First-principles data

scandium vanadium rhodium boride (Sc2VRh5B2) (space group #127) by r2SCAN -> ΔH_f -0.8 eV/atom
lanthanum yttrium oxide (LaY7O12) (space group #15), Cl_O defect, Wyckoff site 8f, x = 0.13, y = 0.36, z = 0.03, optimal growth conditions for forming this defect by r2SCAN with HSE06 band edges -> defect formation energy at the valence band maximum (q = +1) -2.21 eV, defect formation energy at the valence band maximum (q = -1) 7.63 eV
iron silicide (Fe31Si12) (space group #150) by r2SCAN -> Fe 3d PDOS at E_F (states/eV/Fe atom) 0.72, Si 3p PDOS at E_F (states/eV/Si atom) 0.25
intermetallic Sc4IrBi (space group #11) by r2SCAN -> total spin magnetization with SOC 1.13 μB per formula unit
Eu2LuNbO6 (space group P21/c) by r2SCAN -> magnetic moment 0.0 μ_B/atom
barium manganese palladium antimonide (Ba2MnPd3Sb4) (space group #115) by r2SCAN+rVV10 -> max. atomic-sphere spin moment m_s 4.13 μB
intermetallic VPd2Au (space group #123), [100] axis strained uniaxially by +1.5% by r2SCAN (remark: without LO-TO splitting) -> ω_max(Γ) 268 cm-1
intermetallic Sr3Ag4Zn4 (space group #71) by r2SCAN (remark: metallic, and in good metals electrons carry most of the heat) -> bulk-to-shear modulus ratio 3.11, longitudinal sound velocity 3.36 km/s, speed of sound (transverse waves) 1.59 km/s, v_m 1.79 km/s, Debye temp. 185 K, minimum lattice thermal conductivity κ_min 0.44 W/(m·K)
In3Ga2Tl2P7 (space group R3m) by PET-OMat-S (machine-learned potential) -> average volume per atom 25 A^3/atom
SrCaMnBiO6 (space group #8) by PBEsol -> ΔH_f -2.1 eV/atom
Zr3NiRhPdAl3 (space group #174) by r2SCAN -> 4d-projected electron count per Zr site in the occupied bands 3.0, band center ε_4d − E_F of occupied Zr states -2.40 eV, 3d-projected electron count per Ni site in the occupied bands 8.9, band center ε_3d − E_F of occupied Ni states -2.22 eV, 4d-projected electron count per Rh site in the occupied bands 8.3, band center ε_4d − E_F of occupied Rh states -3.24 eV
sodium aluminum gallium sulfide (Na2AlGaS4) (space group #82) by PBEsol -> calculated VBM–CBM gap 3.0 eV
rubidium manganese vanadium chloride (RbMnVCl6) (space group #5) by r2SCAN+U+rVV10 -> average net Bader charge per Rb atom 0.89 e, average net Bader charge per Mn atom 1.46 e, average net Bader charge per V atom 1.80 e, average net Bader charge per Cl atom -0.69 e
intermetallic SrMg2PtGa (space group #107) by r2SCAN -> ΔH_f -0.6 eV/atom
wurtzite gallium mononitride (space group #186), V_N-Ca_Ga pair by r2SCAN -> charge-state transition level (+1/+2) referenced to the VBM 0.31 eV, charge-state transition level (0/+1) referenced to the VBM 0.39 eV
Ba4Ag3Al (space group Pmm2) by r2SCAN -> average net Bader charge per Ba atom 1.08 e, average net Bader charge per Ag atom -1.18 e, average net Bader charge per Al atom -0.77 e